Calculated properties

1. NaAl$_{3}$As$_{2}$Te$_{2}$ (P$\bar{4}$m2, No. 115): r2SCAN+rVV10 density 3.80 g/cm³, energy above competing phases 49 meV/atom, cohesive energy 3.60 eV/atom
2. Al$_{7}$N$_{4}$P$_{3}$ (Cm, No. 8), O replacing P (OP) (site 3 of 3), 1 in every 6 substituted: hybrid DFT (HSE06) theoretical widest gap near the Fermi level 0.660 eV, theoretical gap between filled and empty levels 0.000 eV
3. K$_{2}$LiGaF$_{6}$ (Fm$\bar{3}$m, No. 225), vacancy on the Ga sublattice (VGa): r2SCAN with HSE06 band edges transition level above valence band (-2/-3) 5.17 eV, transition level below conduction band (-2/-3) 3.86 eV
4. MgRhAg$_{2}$ (P4/mmm, No. 123): DFT (r2SCAN) wavelength (dip in reflectance) 410 nm, reflectance (dip in reflectance) 52 %